Task: estimate the HSE12s result for Al4 Ni1 Rh1 (I422).
Answer: unit-cell volume (Z = 2) 177.2 Å³